Calculated properties

- rock-salt BaO in Fm-3m: r2SCAN+rVV10 net magnetic moment 0.00 μB/formula unit
- TiMo2ReS8 in P3m1: DFT-LDA net magnetic moment 0.48 μB/formula unit
- SrCr4O9 in Pmmn: PBE+U net magnetic moment 0.00 μB/formula unit
- NbCrP3 in Cmc21: r2SCAN+rVV10 net magnetic moment 0.00 μB/formula unit
- YSc2SbO4 in P4/mmm: GGA-PBE net magnetic moment 0.00 μB/formula unit
- hafnium pentatelluride (HfTe5) in P21/m: vdW-DF3-opt2 net magnetic moment 0.00 μB/formula unit
- MnAlPb in Pnma: SCAN (remark: another spin order may be lower) net magnetic moment 3.46 μB/formula unit
- Bi2Ge2S5 in P-3m1: r2SCAN+D4 net magnetic moment 0.00 μB/formula unit
- CoNiC2 in P4/mmm: DFT-LDA (remark: another spin order may be lower) net magnetic moment 0.82 μB/formula unit
- Sc17GaTe9S18 in Imm2: HSEsol net magnetic moment 0.00 μB/formula unit
- Hf5Bi4 in P63/mcm: r²SCAN net magnetic moment 0.00 μB/formula unit
- SrFeAlGe2 in P3m1: r²SCAN net magnetic moment 0.00 μB/formula unit
- LaPt2Ge2 in I4/mmm: r²SCAN net magnetic moment 0.00 μB/formula unit
- SrPt2 in Fd-3m: r2SCAN+rVV10 net magnetic moment 0.00 μB/formula unit
- Li2PdSn2 in I41/amd: r²SCAN net magnetic moment 0.00 μB/formula unit
- MoTcCH in P3m1: r²SCAN net magnetic moment 0.00 μB/formula unit